First-principles data

Formula	Space group	Functional	Remark	Result	measured
SrP2S6	C2/c	r2SCAN+rVV10	-	E_hull 95 meV/atom; cohesive energy 3.79 eV atom⁻¹; crystal density 2.58 g cm⁻³	-
Rb3Tl2Br5	C2/m	r2SCAN+rVV10	-	E_hull 18 meV/atom; cohesive energy 3.02 eV atom⁻¹; crystal density 4.61 g cm⁻³; E_form (SOC) -1.519 eV atom⁻¹	-
C6H6O6U	Pnnm	r2SCAN+rVV10	-	E_hull 230 meV/atom; cohesive energy 5.37 eV atom⁻¹; crystal density 3.23 g cm⁻³; E_form (SOC) -0.982 eV atom⁻¹	-
NaTlPuF6	P-31c	r2SCAN+U	-	E_hull 86 meV/atom; crystal density 5.43 g cm⁻³	-
BaCoS2	P-1	r²SCAN	-	E_hull 53 meV/atom; cohesive energy 4.58 eV atom⁻¹; crystal density 4.68 g cm⁻³	-
K2ZnSb(SH)S3	P-1	r²SCAN	-	E_hull 0.0 meV/atom; cohesive energy 3.13 eV atom⁻¹; crystal density 2.94 g cm⁻³; E_form (SOC) -0.916 eV atom⁻¹	-
Li2CaPaSe4	I-4m2	r²SCAN	-	E_hull 21 meV/atom; cohesive energy 4.45 eV atom⁻¹; crystal density 5.12 g cm⁻³; E_form (SOC) -1.728 eV atom⁻¹	-
Tl2AgBrCl3	Amm2	r2SCAN+rVV10	-	E_hull 83 meV/atom; cohesive energy 2.76 eV atom⁻¹; crystal density 5.38 g cm⁻³; E_form (SOC) -0.808 eV atom⁻¹	-
Sr6YGa(BO3)6	R-3	r²SCAN	-	E_hull 0.0 meV/atom; cohesive energy 6.36 eV atom⁻¹; crystal density 4.40 g cm⁻³	-
ghiaraite (CaCl2·4H2O)	-	r2SCAN+rVV10	-	E_hull 0.0 meV/atom; cohesive energy 3.77 eV atom⁻¹; crystal density 1.96 g cm⁻³	density 1.83 g/cm³ (triclinic)
K3Cr4O12(PO4)	Cc	r²SCAN	-	E_hull 18 meV/atom; cohesive energy 4.72 eV atom⁻¹; crystal density 2.61 g cm⁻³	-
Ca3PbBr6Cl2	C2/m	r2SCAN+rVV10	-	E_hull 36 meV/atom; cohesive energy 3.85 eV atom⁻¹; crystal density 3.85 g cm⁻³; E_form (SOC) -2.054 eV atom⁻¹	-
NaTlIn2Cl4	P2/m	r2SCAN+rVV10	-	E_hull 93 meV/atom; cohesive energy 3.02 eV atom⁻¹; crystal density 4.24 g cm⁻³; E_form (SOC) -1.237 eV atom⁻¹	-
AgPb5Br12	C2/m	r2SCAN+rVV10	-	E_hull 51 meV/atom; cohesive energy 2.91 eV atom⁻¹; crystal density 5.71 g cm⁻³; E_form (SOC) -0.802 eV atom⁻¹	-
CsTlSn2F6	Amm2	r2SCAN+rVV10	-	E_hull 30 meV/atom; cohesive energy 4.02 eV atom⁻¹; crystal density 5.64 g cm⁻³; E_form (SOC) -2.456 eV atom⁻¹	-
pyrochlore thulium titanate	-	r²SCAN	4f levels left out	E_hull 16 meV/atom; crystal density 7.26 g cm⁻³	density 7010 kg/m³
C18H16FN	P-1	r2SCAN+rVV10	-	E_hull 201 meV/atom; cohesive energy 5.12 eV atom⁻¹; crystal density 1.40 g cm⁻³	-
BaCuO2 (barium cuprate)	Cmcm	r²SCAN	-	E_hull 0.0 meV/atom; cohesive energy 4.77 eV atom⁻¹; crystal density 5.87 g cm⁻³	-
In3(BF4)F2	Cmcm	r2SCAN+rVV10	-	E_hull 74 meV/atom; cohesive energy 4.28 eV atom⁻¹; crystal density 4.19 g cm⁻³	-
Li2TcF6	P42/mnm	r²SCAN	-	E_hull 0.0 meV/atom; cohesive energy 4.47 eV atom⁻¹; crystal density 3.82 g cm⁻³	-
S (sulphur)	C2221	r2SCAN+rVV10	-	E_hull 29 meV/atom; cohesive energy 3.05 eV atom⁻¹; crystal density 2.15 g cm⁻³	S (Fddd): density 2 g/cm³ (293 K); S (orthorhombic, Fddd): cohesive energy 2.85 eV per atom
CsK2CoO2	I4/mmm	r²SCAN	-	E_hull 0.0 meV/atom; cohesive energy 3.35 eV atom⁻¹; crystal density 3.72 g cm⁻³	-
Fr3RhF7	P4/mbm	r²SCAN	-	E_hull 0.0 meV/atom; crystal density 6.34 g cm⁻³; E_form (SOC) -2.502 eV atom⁻¹	-
Mg(NO3)2·2H2O	P21/c	r2SCAN+rVV10	-	E_hull 0.0 meV/atom; cohesive energy 3.95 eV atom⁻¹; crystal density 2.16 g cm⁻³	density 2.0256 g/cm³ (298 K)